DFT results

At the r²SCAN+SOC level, Co1 Cu1 Pt1 S4 (space group Imma) (remark: The undoped crystal's own electrons and holes change the coefficient by 10 μV/K or more up to 10¹⁹ per cm³ at 600 K and up to 10²⁰ at 900 K, and the second set's often at heavier doping and lower temperature too. Those values, of which some even have their sign reversed, hang on the gap, and on giving electrons and holes the same relaxation time. r2SCAN usually makes a gap too narrow. HSE06 gives these bands a gap of 1.16 eV) shows a undoped conductivity over relaxation time (a, 600 K) of 0.025 ×10¹⁸ per Ω m s, a undoped conductivity over relaxation time (a, 900 K) of 0.42 ×10¹⁸ per Ω m s, a undoped conductivity over relaxation time (b, 600 K) of 0.026 ×10¹⁸ per Ω m s, a undoped conductivity over relaxation time (b, 900 K) of 0.44 ×10¹⁸ per Ω m s, a undoped conductivity over relaxation time (c, 600 K) of 0.022 ×10¹⁸ per Ω m s and a undoped conductivity over relaxation time (c, 900 K) of 0.40 ×10¹⁸ per Ω m s.
At the RPA@PBEsol level, C2 Fe1 Y2 (space group C2/m) (spins ferromagnetic) (remark: doubtful: it includes the strain energy of another functional's geometry) shows an energy of formation of -0.36 eV/atom.
At the r²SCAN+rVV10 level, O8 Pd6 Te1 (space group Fm-3m) shows an energy of formation of -0.62 eV/atom.
According to HSE06+SOC, holes in γ-InSe (space group R3m) has a Seebeck coefficient at 900 K (doping 1e+18 per cm³) of 567 μV/K, a Seebeck coefficient at 900 K (doping 1e+19 per cm³) of 371 μV/K, a Seebeck coefficient at 900 K (doping 1e+20 per cm³) of 185 μV/K and a Seebeck coefficient at 900 K (doping 1e+21 per cm³) of 57 μV/K.
At the r²SCAN+rVV10 level, Cd1 F6 Ge1 Hg2 (space group C2/m) shows an electrons per atom (filled shells, Hg 5d) of 10, a band centre from the valence band top (filled shells, Hg 5d) of -4.53 eV, an electrons per atom (filled shells, Cd 4d) of 10, a band centre from the valence band top (filled shells, Cd 4d) of -7.34 eV, an electrons per atom (filled shells, Ge 4s) of 0.5 and a band centre from the valence band top (filled shells, Ge 4s) of -9.28 eV.
At the r²SCAN+rVV10 level, C22H18O8 (space group P-1) shows a hole mass (at 14° from a) of 2.3 m_e and a hole mass (at 7° from b) of 3.1 m_e.
According to DFT (r2SCAN), triiron silicide (space group Fm-3m) (-2.4% uniaxial strain along [001]) (remark: without LO-TO splitting) has a top optical phonon of 350 cm-1.
According to DFT (r2SCAN), Cd1 S1 Se5 Zn5 (space group P3m1) (-0.8% uniaxial strain along [11-20]) has a mean electron mass of 0.13 m_e.
At the hybrid DFT (HSE06) level, the (1 0 1) Hf1 N2 Zn1 surface (space group I41/amd) (ZnN termination above HfN, from the bulk band edges) shows a surface ionization energy of 5.13 eV.
According to r²SCAN+rVV10 with HSE06 band edges, RbAlF4(001) on NaAlF4(010) has a valence offset (film less substrate) of 1.46 eV and a conduction offset (film less substrate) of 1.82 eV.
At the DFT (r2SCAN) level, In3 Ru1 (space group P42/mnm) shows a static permittivity of 36.1.
At the r²SCAN+U level, GdVO3 (space group Pnma) shows a highest mode slope of 4.6 cm-1/GPa, a highest mode Gruneisen parameter of 1.36, a least Gruneisen parameter of modes from 50 cm-1 of 0.62 and a bulk modulus of 195 GPa.